Computed values

optB86b-vdW predicts that tetragonal Cu2ZnSnS4 [P-42m] has a unit cell volume of 160.0 Å³ and a number of formula units Z of 1. PET-OMAD-S (machine-learned potential) predicts that HfSi2N4 [Cc] has a unit cell volume of 296.8 Å³ and a number of atoms in the cell of 28. PET-MAD-S 1.6 (machine-learned potential) predicts that GeTa2C2Sn [P3m1] has a unit cell volume of 102.3 Å³ and a number of formula units Z of 1. PBEsol gives rhombohedral Pb7SSe5Te [R3m] a unit cell volume (hexagonal axes, Z = 3) of 1204 Å³ and a volume per atom of 28.67 Å³. r2SCAN+rVV10 gives Pt2Bi3Sb [P21] a unit cell volume (Z = 2) of 296.9 Å³. LDA gives cubic NiAu3In8 [Pm-3m] a unit cell volume of 255.9 Å³, a number of formula units Z of 1 and a volume per atom of 21.32 Å³. PBE gives TiSiO4 [P-421m] a unit cell volume (12 atoms) of 111.7 Å³. LDA predicts that monoclinic HfO2 [P21/c] has a unit cell volume of 132.4 Å³ and a number of atoms in the cell of 12. HSE06+D3 predicts that InTe [P63/mmc] has a unit cell volume of 271.4 Å³ and a number of atoms in the cell of 8. r2SCAN gives rhombohedral In4AlAs5 [R3m] a unit cell volume (hexagonal axes, 30 atoms) of 819.5 Å³. PBE gives trigonal GaAlNAs [P3m1] a unit cell volume (12 atoms) of 203.1 Å³. PBEsol predicts that rhombohedral CdZn3S3Se [R3m] has a unit cell volume (hexagonal axes) of 511.1 Å³, a number of atoms in the cell of 24 and a volume per atom of 21.30 Å³. r2SCAN+rVV10 predicts that trigonal Cu2Ni3S4 [P321] has a unit cell volume (Z = 8) of 1014 Å³ and a volume per atom of 14.09 Å³. r2SCAN predicts that monoclinic CuInSeS [Cc] has a unit cell volume of 365.1 Å³ and a number of atoms in the cell of 16. HSE06 predicts that monoclinic Pt2NiCo3 [C2/m] has a unit cell volume of 159.6 Å³ and a number of atoms in the cell of 12. BEEF-vdW predicts that CrMoNi8 [P4/m] has a unit cell volume (Z = 1) of 114.3 Å³ and a volume per atom of 11.43 Å³. PBE gives cubic Cr4Pt2B [Fd-3m] a unit cell volume of 1440 Å³ and a number of atoms in the cell of 112. r2SCAN+D3(BJ) predicts that hexagonal SiSn [P-6m2] has a unit cell volume of 107.1 Å³ and a number of formula units Z of 2. PBEsol predicts that monoclinic Cd4TeSe2S [Cm] has a unit cell volume of 919.8 Å³, a number of formula units Z of 4 and a volume per atom of 28.74 Å³. HSE06 gives rhombohedral NaLaO2 [R-3m] a unit cell volume (hexagonal axes, 12 atoms) of 193.8 Å³. r2SCAN-L gives MnP-type PtSi a unit cell volume (Z = 4) of 123.1 Å³ and a volume per atom of 15.39 Å³. r2SCAN gives tetragonal TiV5Sn2 [P-4m2] a unit cell volume (8 atoms) of 123.7 Å³. r2SCAN predicts that cubic ZrFe4Zn [F-43m] has a unit cell volume (24 atoms) of 330.2 Å³. r2SCAN+rVV10 gives monoclinic HgCl [P21/c] a unit cell volume (8 atoms) of 208.4 Å³. PBEsol predicts that orthorhombic CoNi6AgAl8 [Cmmm] has a unit cell volume of 389.2 Å³ and a number of formula units Z of 2. r2SCAN+rVV10 gives Ca2PbSnTe4 [P4/mmm] a unit cell volume of 261.0 Å³ and a number of formula units Z of 1. r2SCAN predicts that BiInF6 [R-3] has a unit cell volume (hexagonal axes) of 395.5 Å³ and a number of atoms in the cell of 24. GFN1-xTB (tight binding) predicts that W4S7Se [P3m1] has a unit cell volume of 207.0 Å³ and a number of formula units Z of 1. r2SCAN gives W8Al [Immm] a unit cell volume of 284.8 Å³, a number of atoms in the cell of 18 and a volume per atom of 15.82 Å³. PET-OMat-S (machine-learned potential) gives monoclinic Rb3NbSeSTe2 [Cm] a unit cell volume (Z = 2) of 660.5 Å³. PBEsol gives tetragonal FeNi4Cd3 [P4/mmm] a unit cell volume (8 atoms) of 109.5 Å³. r2SCAN predicts that Ba3FeRhO7 [I4mm] has a unit cell volume (Z = 2) of 337.0 Å³.